Calculated properties

Formula & Symmetry & Theory & Result \\
\hline
Sc3CuZn2CdSi2 & Amm2 & PBEsol & unit cell volume 298.6 Å³; number of formula units Z 2 \\
orthorhombic Ca3Mn2O7 & Cmc21 & PBEsol & unit cell volume 526.3 Å³; number of formula units Z 4; volume per atom 10.96 Å³ \\
Ti2Nb2Co5Ni & P4/mmm & SevenNet-0 (machine-learned potential) & unit cell volume (10 atoms) 132.6 Å³; volume per atom 13.26 Å³ \\
Pt2CuGa & P4/mmm & HSE06 & unit cell volume 56.05 Å³; number of atoms in the cell 4 \\
CaNi4SbAs2 & P4/mmm & r2SCAN & unit cell volume (8 atoms) 129.4 Å³ \\
HfNi4P2 & P42/mnm & MACE-MPA-0 (machine-learned potential) & unit cell volume (14 atoms) 171.5 Å³; volume per atom 12.25 Å³ \\
CdIn2SnAs3P & P1 & PBEsol & unit cell volume 438.6 Å³; number of atoms in the cell 16 \\
CaMgCd2S4 & Pc & HSE06 & unit cell volume 416.6 Å³; number of atoms in the cell 16 \\